When the Y-Co-Ga compound Y3Co2Ga (P4/mmm, no. 123) (biaxially strained by -2.25% in the (001) plane) is calculated with PBEsol+DMFT, the electronic specific heat coefficient is 24.882 mJ/(mol K²). We ran PBEsol+DMFT on the Ru-Co-Ni-Rh compound Ru4Co4Ni3Rh (Fmm2, no. 42) and found that its electronic specific heat coefficient is 105.72 mJ/(mol K²). We ran PBEsol+DMFT on the titanium vanadium antimonide TiV2Sb (P4_2/mmc, no. 131) and found that its electronic specific heat coefficient is 19.864 mJ/(mol K²). When the niobium nickel silicide NbNiSi (P4/nmm, no. 129) is calculated with PBEsol+DMFT, the electronic specific heat coefficient is 7.218 mJ/(mol K²). We ran PBEsol+DMFT on GdCo2B2C (I4/mmm, no. 139) and found that its electronic specific heat coefficient is 13.950 mJ/(mol K²). We ran PBEsol+DMFT on PdNi2Al (P4/mmm) (-0.5% uniaxial strain along [001]) and found that its electronic specific heat coefficient is 22.068 mJ/(mol K²). When the Zr-Pd-Ni-Bi compound Zr3PdNi3Bi4 (Pm, no. 6) is calculated with PBEsol+DMFT, the electronic specific heat coefficient is 14.84 mJ/(mol K²). When the iron titanium silicide FeTi2Si2 (Immm, no. 71) ([001], [010] shear strain component = +1.5%) is calculated with PBEsol+DMFT, the electronic specific heat coefficient is 10.740 mJ/(mol K²).